Computed values

DFT-r2SCAN run on ZrOsB (I41/amd) finished: total magnetic moment per formula unit = 0.00 μB